At the r2SCAN+rVV10 level, amorphous B70Si22Na8 oxide (remark: a learned potential made the glass) shows a harmonic heat capacity (500 K) of 1.15 J/(g K) and a harmonic heat capacity (600 K) of 1.24 J/(g K).

At the r2SCAN+rVV10 level, amorphous BN:H (46 at.% B, 46 at.% N and 8 at.% H, 2.975 g/cc) (remark: a learned potential made the glass; the glass is under strong stress) shows a harmonic heat capacity (100 K) of 0.0927 J/(g K), a harmonic heat capacity (150 K) of 0.240 J/(g K), a harmonic heat capacity (200 K) of 0.422 J/(g K), a harmonic heat capacity (250 K) of 0.614 J/(g K), a harmonic heat capacity (300 K) of 0.799 J/(g K) and a harmonic heat capacity (400 K) of 1.11 J/(g K).